Calculations on CaCu3B [P-6m2, No. 187] with PBEsol yield a formation energy from the elements of 0.15 eV atom⁻¹.

Calculations on Sr3Ga2Ge2 [C2/m, No. 12] with r2SCAN yield an ε′(633 nm) of 5.5 and an imaginary part of the dielectric function at 633 nm of 11.

Calculations on a neutral C-on-N antisite (site 3 of 3) in Zr8C3N4 [C2/m, No. 12] (cell size N_atoms = 30) with r2SCAN+SOC yield a DOS within ~0.4 eV of EF of 0.230 states/eV per atom.

With r2SCAN+rVV10, we obtain for Ca2PbCdCl8 [P2/m, No. 10] a hole eff. mass (6° from [10−1]) of 0.74 mₑ, a mh* (∥ b) of 1.4 mₑ and a hole eff. mass (9° from [101]) of 5.7 mₑ.

With r2SCAN, we obtain for K2PbHgF8 [P2/m] a distance to the convex hull of 23 meV/atom, an E_coh per atom of 3.35 eV atom⁻¹, a density of 5.10 g/cm³ and a formation enthalpy with spin-orbit coupling of -2.320 eV atom⁻¹.

With r2SCAN+rVV10, we obtain for MoBi2S [C2/m, No. 12] an electronic DOS at the Fermi energy of 0.26 per eV per atom.

With r2SCAN+U, we obtain for Cs2KPuBr5 [Cmc21] a VBM offset between the two spin channels of 3.89 eV and a CBM offset between the two spin channels of 0.32 eV.

With r2SCAN, we obtain for Au13Si2 [P-1, No. 2] a calculated band gap including spin-orbit coupling of 0.00 eV.

Calculations on GdCl3 [P63/m] with r2SCAN yield a Weiss temperature of 3.8 K. As measured, GdCl3 (P63/m) has a Curie-Weiss temperature of 2.6 K.

Calculations on hexagonal V2GaC(0001)/monoclinic La2SiO5(100) with r2SCAN+rVV10 (remark: this method failed a lab check: work of separation) yield a separation work of 1.56 J/m^2.

Calculations on Ba3CaSn2 (010) [Ibam, No. 72] (outermost layer Ba, subsurface Sn, from the bulk band edges) with HSE06 yield an E_vac − E_VBM of 2.08 eV.

Calculations on BaSrMgSbAs [Cmc21, No. 36] with r2SCAN+rVV10 and r2SCAN yield a strongest infrared line wavenumber of 238 1/cm, an intensity of the strongest IR band of 282 km/mol, a sum of IR intensities of 1300 km/mol and a wavenumber of the highest-lying longitudinal polar phonon of 261 1/cm.